First-principles data

compound  symmetry  theory  volume per atom [Å³ per atom]
Tc2HgSrO8  No. 164  r²SCAN+rVV10  21.6